Formula, Symmetry, System, Method, Remark, Result
La4Mn3Sb8, "I-42m, no. 121", -, r2SCAN+rVV10, -, bulk modulus 58 GPa
Y3ScIr4, "P4/mmm, no. 123", -, r²SCAN, -, states at the Fermi level 0.28 per eV per atom
Bi2Cu2O5, "Ibam, no. 72", -, r2SCAN+rVV10, -, formation energy -1.0 eV/atom
Sc3GeTe2, C2/c, -, HSE, -, calculated band gap with spin-orbit coupling 0.00 eV
Li3Pd(221) surface, "Fm-3m, no. 225", -, r²SCAN, perhaps lowered by a distortion, surface energy 0.7 J/m2
Bi4MgO8(10-1) surface, "P-1, no. 2", "outermost layer Bi, subsurface O, from the bulk band edges", HSE, -, surface ionization energy 4.8 eV
Sr3Pt4Si2(010) surface, "C2/m, no. 12", "outermost layer Sr3Pt4Si2, subsurface Sr3Pt4Si2", r²SCAN, -, tensile surface stress averaged over directions 0.8 N/m
C14H24O2, P21, -, r2SCAN+rVV10, -, energy above hull 81 meV/atom; cohesive energy 4.48 eV/atom; density 1.27 g/cm³
"P-4m2 InGaAs2(001) [zincblende (100)]/I-42d cadmium tin phosphide (100) heterojunction, coincidence cell 3", -, -, HSE, not checked against measurements, valence offset (film less substrate) 0.38 eV; conduction offset (film less substrate) -0.24 eV
Ti2Ta2Mo3, C2/m, -, r²SCAN, -, interband ε2 (3 eV) 21; interband ε2 (5 eV) 17
InBrF, "C2/m, no. 12", -, r2SCAN+rVV10, -, volume 25 Å³/atom
K2MgZrMo4O16, "C2/m, no. 12", -, r²SCAN, -, nearest neighbours (Mo–O) 1.71 Å; nearest neighbours (Mg–O) 2.06 Å; nearest neighbours (Zr–O) 2.06 Å; nearest neighbours (K–O) 2.77 Å
Zr3Si2 on CdSe(000-1), -, -, r2SCAN with HSE06 band edges, this method failed its lab check, electron barrier 0.13 eV; hole barrier 1.28 eV
Y2Cu2Tl, "Cmmm, no. 65", -, r²SCAN, -, calculated band gap 0.0 eV
Sr2FeAl3O8, "P21, no. 4", -, r2SCAN+U and HSE06, signs depend on the cell's orientation, piezoelectric strain coefficient (d34) 0.5 pC/N; piezoelectric strain coefficient (d36) -3.0 pC/N
MgPd3Sn, "C2/c, no. 15", -, r²SCAN, -, field gradient Vzz (Mg) 0.11 ×10²¹ V/m²; field gradient's asymmetry (Mg) 0.14; quadrupole coupling size (Mg) 0.545 MHz; highest NQR line (Mg) 0.163 MHz; field gradient Vzz (Sn) 2.60 ×10²¹ V/m²; field gradient's asymmetry (Sn) 0.29
TlBe2CrF8, "R-3, no. 148", -, r2SCAN+U, -, electron density of states mass 22 m_e; effective density of conduction states at 300 K 2.6e+21 per cm³; distance to the next conduction band of its spin 0.00 eV; distance to the conduction bottom of the other spin 0.84 eV; hole mass 4.5 m_e; hole density of states mass 10 m_e
Cs3AlTi2O7, "C2/c, no. 15", -, r²SCAN, -, formation energy -2.9 eV/atom
Ti2Zn5Ge, "Pbam, no. 55", -, r²SCAN, -, "electrons per atom (filled shells, Ti 3d) 3.4; band centre from the Fermi level (filled shells, Ti 3d) -1.61 eV; electrons per atom (filled shells, Zn 3d) 10; band centre from the Fermi level (filled shells, Zn 3d) -7.54 eV; electrons per atom (filled shells, Ge 4s) 1.6; band centre from the Fermi level (filled shells, Ge 4s) -9.12 eV"
CsBrF2, Pnnm, at 2 GPa, GGA-PBEsol, -, lowest optical phonon at the zone centre (negative if imaginary) 11.56 cm⁻¹; mean electronic relative permittivity 2.659; long-wavelength refractive index (mean over directions) 1.631
monoclinic Cu2SiS3, -, sheared by +3.6% between the [010] and [100] axes, PBEsol+D3(BJ), -, energy relative to the unstrained cell 2.581 meV/atom; shear stress 1.361 GPa
Sr3CaMn2FeO10, I4mm, -, r2SCAN+U, -, mean Bader basin volume (Sr) 15.5 Å³; mean Bader basin volume (Ca) 11.6 Å³; mean Bader basin volume (Mn) 6.5 Å³; mean Bader basin volume (Fe) 6.5 Å³; mean Bader basin volume (O) 12.2 Å³
RhPdGe2, Pmc21, -, r²SCAN, -, highest phonon energy 33 meV
CdGaSbSe, "R3m, no. 160", "Sb vacancy, at the allowed chemical potentials that minimize its formation energy", r2SCAN+rVV10 with HSE06 band edges, further charges may be stable, formation energy with Fermi level in mid gap 2.58 eV
Fe3CoAl4, "P4/mmm, no. 123", -, r²SCAN, -, interband ε2 (3 eV) 12; interband ε2 (5 eV) 10
Ba6Ge2O, "P21/c, no. 14", -, r²SCAN, -, elastic constant (C46) 0.6 GPa
MgB2C2, "Cmce, no. 64", -, Boltzmann equation in r2SCAN, -, "share of the lattice thermal conductivity that is tunnelling between modes at 300 K by the Boltzmann equation in r2SCAN 7.29 %; ratio of the best direction's lattice thermal conductivity to the worst's at 300 K by the Boltzmann equation in r2SCAN 3.25; lattice thermal conductivity in its worst direction at 300 K by the Boltzmann equation in r2SCAN 10.72 W/(m K); mean width of the phonons, as a share of their frequency, at 300 K by the Boltzmann equation in r2SCAN 0.75 %; mean lattice thermal conductivity in r2SCAN at 300 K 25.2 W/(m K)"
VNi3Pt4, I4/mmm, -, r²SCAN, -, log moment slope with log volume 5.02; hydrostatic bulk modulus 226 GPa
h-ZrRuP, P-62m, -, r²SCAN, -, resistivity times mean free path along worst axis 33.3 ×10⁻¹⁶ Ω m²
Ti2W, P21/m, -, r²SCAN, -, resistivity times mean free path along worst axis 16.9 ×10⁻¹⁶ Ω m²; spin polarisation of current 16 %
zinc-blende GaP, F-43m, O on P's site next to a vacancy of P, HSE, the host may rearrange around O_P–v_P(+2); O_P–v_P can rearrange into a lower defect, net spin moment (charge +2) 0 μB
AgB3O5, "Pna21, no. 33", -, r²SCAN, -, volume 9 Å³/atom